When Y2Sc2Ge2O (I4/mmm) is calculated with r2SCAN, the E above hull is 0.0 meV/atom, the cohesive energy E$_c$ is 5.49 eV/atom, the total density of states (TDOS) at E$_F$ is 0.35 per eV per atom, the unenhanced Sommerfeld coefficient γ is 5.81 mJ/(mol K²) and the density ρ is 5.13 g/cm^3.
When Cr2FeRhN (Pmm2) is calculated with r2SCAN, the E above hull is 177 meV/atom, the cohesive energy E$_c$ is 4.64 eV/atom, the total density of states (TDOS) at E$_F$ is 0.61 per eV per atom, the unenhanced Sommerfeld coefficient γ is 7.25 mJ/(mol K²) and the density ρ is 7.79 g/cm^3.
When RuMn$_8$ (I4/mmm, no. 139) is calculated with r2SCAN, the E above hull is 7 meV/atom, the cohesive energy E$_c$ is 3.63 eV/atom, the total density of states (TDOS) at E$_F$ is 0.52 per eV per atom, the unenhanced Sommerfeld coefficient γ is 10.98 mJ/(mol K²) and the density ρ is 7.18 g/cm^3.
We ran r2SCAN on ScAuZn (P-62m) and found that its E above hull is 0.0 meV/atom, its cohesive energy E$_c$ is 3.65 eV/atom, its total density of states (TDOS) at E$_F$ is 0.78 per eV per atom, its unenhanced Sommerfeld coefficient γ is 5.55 mJ/(mol K²), its density ρ is 9.42 g/cm^3 and its energy of formation including the spin-orbit interaction is -0.712 eV/atom.
We ran r2SCAN on La$_2$SbS$_5$ (Pbam, no. 55) and found that its E above hull is 10 meV/atom, its cohesive energy E$_c$ is 4.83 eV/atom, its total density of states (TDOS) at E$_F$ is 0.19 per eV per atom, its unenhanced Sommerfeld coefficient γ is 3.60 mJ/(mol K²), its density ρ is 5.05 g/cm^3 and its energy of formation including the spin-orbit interaction is -1.675 eV/atom.
We ran r2SCAN on Sr2CaMg5 (I4/mmm) and found that its E above hull is 90 meV/atom, its cohesive energy E$_c$ is 1.80 eV/atom, its total density of states (TDOS) at E$_F$ is 0.78 per eV per atom, its unenhanced Sommerfeld coefficient γ is 14.64 mJ/(mol K²) and its density ρ is 2.22 g/cm^3.
We ran r2SCAN on In$_3$Rh$_2$La$_3$ (C2/m, no. 12) and found that its E above hull is 0.0 meV/atom, its cohesive energy E$_c$ is 4.53 eV/atom, its total density of states (TDOS) at E$_F$ is 0.49 per eV per atom, its unenhanced Sommerfeld coefficient γ is 9.28 mJ/(mol K²) and its density ρ is 7.68 g/cm^3.
We ran r2SCAN on Zr2Ni14Si3 (R-3m) and found that its E above hull is 0.0 meV/atom, its cohesive energy E$_c$ is 5.24 eV/atom, its total density of states (TDOS) at E$_F$ is 0.72 per eV per atom, its unenhanced Sommerfeld coefficient γ is 32.1 mJ/(mol K²) and its density ρ is 8.14 g/cm^3.
Experimentally, Ti3P2 (phase not stated) has a density of 4.646 g/cm³ (X-ray). When Ti$_3$P$_2$ (Pnma, no. 62) is calculated with r2SCAN, the E above hull is 0.0 meV/atom, the cohesive energy E$_c$ is 5.44 eV/atom, the total density of states (TDOS) at E$_F$ is 0.51 per eV per atom, the unenhanced Sommerfeld coefficient γ is 6.00 mJ/(mol K²) and the density ρ is 4.52 g/cm^3.
We ran r2SCAN on NiErGe$_2$ (Cmcm, no. 63) and found that its E above hull is 6 meV/atom, its total density of states (TDOS) at E$_F$ is 0.37 per eV per atom, its unenhanced Sommerfeld coefficient γ is 3.52 mJ/(mol K²) and its density ρ is 8.96 g/cm^3.
We ran r2SCAN on SnCoTcHf (F-43m, no. 216) and found that its E above hull is 71 meV/atom, its cohesive energy E$_c$ is 5.44 eV/atom, its total density of states (TDOS) at E$_F$ is 0.02 per eV per atom, its unenhanced Sommerfeld coefficient γ is 0.24 mJ/(mol K²), its density ρ is 11.8 g/cm^3 and its energy of formation including the spin-orbit interaction is -0.287 eV/atom.
We ran r2SCAN on CrMoSc$_2$ (P4mm, no. 99) and found that its E above hull is 184 meV/atom, its cohesive energy E$_c$ is 4.11 eV/atom, its total density of states (TDOS) at E$_F$ is 0.84 per eV per atom, its unenhanced Sommerfeld coefficient γ is 7.92 mJ/(mol K²) and its density ρ is 5.28 g/cm^3.